First-principles data

When AgHf2Sc [Pmma] is calculated with DFT-r2SCAN, the energy above hull is 43 meV/atom, the cohesive energy is 5.00 eV/atom, the states at Fermi level is 0.70 per eV per atom, the unenhanced Sommerfeld coefficient is 6.56 mJ/(mol K²), the density is 9.99 g/cm³ and the formation energy with spin-orbit coupling is -0.092 eV/atom.

We ran PBEsol+DMFT on V4InC2As [P-6m2] and found that its electronic heat capacity coefficient γ is 14.896 mJ/(mol K²).

When Pt2CuCa7O12 [C2] is calculated with DFT-r2SCAN, the isochoric heat capacity (50 K) is 62 J/(mol K), the isochoric heat capacity (100 K) is 191 J/(mol K), the isochoric heat capacity (200 K) is 363 J/(mol K), the isochoric heat capacity (298 K) is 442 J/(mol K), the isochoric heat capacity (600 K) is 517 J/(mol K) and the isochoric heat capacity (1000 K) is 537 J/(mol K).

When In2Cu2Se3S [C2] is calculated with DFT-r2SCAN, the isochoric heat capacity (50 K) is 75.2 J/(mol K), the isochoric heat capacity (100 K) is 136.0 J/(mol K), the isochoric heat capacity (200 K) is 178.4 J/(mol K), the isochoric heat capacity (298 K) is 189.6 J/(mol K), the isochoric heat capacity (600 K) is 196.8 J/(mol K) and the isochoric heat capacity (1000 K) is 198.4 J/(mol K).

When Al2WTi2 [C2/m] is calculated with PBEsol+DMFT, the electronic heat capacity coefficient γ is 10.735 mJ/(mol K²).

When Y2PCl2 [P-3m1] is calculated with r2SCAN+rVV10, the energy above hull is 0.0 meV/atom, the cohesive energy is 5.27 eV/atom, the states at Fermi level is 0.24 per eV per atom, the unenhanced Sommerfeld coefficient is 2.85 mJ/(mol K²) and the density is 3.76 g/cm³.

When Sr3AlSn3 [C2/m] is calculated with DFT-r2SCAN, the energy above hull is 27 meV/atom, the cohesive energy is 3.33 eV/atom, the states at Fermi level is 0.25 per eV per atom, the unenhanced Sommerfeld coefficient is 4.13 mJ/(mol K²), the density is 4.81 g/cm³ and the formation energy with spin-orbit coupling is -0.656 eV/atom.

When Rh5RuB4 [C2/m] is calculated with DFT-r2SCAN, the energy above hull is 47 meV/atom, the cohesive energy is 6.15 eV/atom, the states at Fermi level is 0.57 per eV per atom, the unenhanced Sommerfeld coefficient is 13.5 mJ/(mol K²) and the density is 9.86 g/cm³.

When ScCrPd14 [P4/mmm] is calculated with DFT-r2SCAN, the energy above hull is 15 meV/atom, the cohesive energy is 4.32 eV/atom, the states at Fermi level is 1.23 per eV per atom, the unenhanced Sommerfeld coefficient is 46.2 mJ/(mol K²) and the density is 10.93 g/cm³.

When PdYF6 [P-1] is calculated with DFT-r2SCAN, the isochoric heat capacity (50 K) is 42.4 J/(mol K), the isochoric heat capacity (100 K) is 92.8 J/(mol K), the isochoric heat capacity (200 K) is 148.0 J/(mol K), the isochoric heat capacity (298 K) is 171.2 J/(mol K), the isochoric heat capacity (600 K) is 191.2 J/(mol K) and the isochoric heat capacity (1000 K) is 196.8 J/(mol K).

We ran PBEsol+DMFT on CuPdHf2 [P4/mmm] and found that its electronic heat capacity coefficient γ is 9.216 mJ/(mol K²).

We ran DFT-r2SCAN on FeB-type PtY and found that its heat capacity at constant pressure at 300 K is 50.2 J/(mol K), its specific heat at 300 K is 0.177 J/(g K) and its electrons part of heat capacity is 0.8 J/(mol K).

When Al2GaIn2N5 [I-4m2] is calculated with PET-OMAD-S (machine-learned potential), the lowest optical phonon at the zone centre (negative if imaginary) is 85.50 cm⁻¹, the mean linear thermal expansion coefficient at 300 K is 3.615 10⁻⁶/K, the mean Grüneisen parameter at 300 K is 0.758, the heat capacity at constant pressure at 300 K is 178.4 J/(mol K) and the entropy at 298.15 K is 175.3 J/(mol K).

We ran PBEsol+DMFT on a (100) surface slab of Mn2CaNP (roughly 7 angstroms thick, using the ordered phase's crystallographic axes, outermost manganese atoms replaced by zinc) and found that its electronic heat capacity coefficient γ is 19.270 mJ/(mol K²).

We ran PBEsol+DMFT on RhV2C [R-3m] and found that its electronic heat capacity coefficient γ is 10.668 mJ/(mol K²).

When MoB2 [Pmmn] is calculated with PBEsol+DMFT, the electronic heat capacity coefficient γ is 1.428 mJ/(mol K²). Experimentally, MoB2 (phase not stated) has a Sommerfeld coefficient of 3.39 mJ/(mol K²).